r²SCAN run on CaLaRhCu (Amm2, no. 38) finished: absorptive part of the interband relative permittivity at 0.5 eV = 47, absorptive part of the interband relative permittivity at 0.75 eV = 37, absorptive part of the interband relative permittivity at 1 eV = 23, absorptive part of the interband relative permittivity at 1.25 eV = 21, absorptive part of the interband relative permittivity at 1.5 eV = 17, absorptive part of the interband relative permittivity at 2 eV = 18
r2SCAN+rVV10 run on TlNiS (P21/c, no. 14) finished: absorptive part of the interband relative permittivity at 0.5 eV = 30, absorptive part of the interband relative permittivity at 0.75 eV = 26, absorptive part of the interband relative permittivity at 1 eV = 21, absorptive part of the interband relative permittivity at 1.25 eV = 18, absorptive part of the interband relative permittivity at 1.5 eV = 18, absorptive part of the interband relative permittivity at 2 eV = 15
r²SCAN run on Mg5PdCu4 (P4/mmm) finished: absorptive part of the interband relative permittivity at 0.5 eV = 67, absorptive part of the interband relative permittivity at 0.75 eV = 39, absorptive part of the interband relative permittivity at 1 eV = 18, absorptive part of the interband relative permittivity at 1.25 eV = 11, absorptive part of the interband relative permittivity at 1.5 eV = 12, absorptive part of the interband relative permittivity at 2 eV = 14
r²SCAN run on Pd3Au3InAl2 (P-62m, no. 189) finished: absorptive part of the interband relative permittivity at 3 eV = 9.9, absorptive part of the interband relative permittivity at 5 eV = 6.7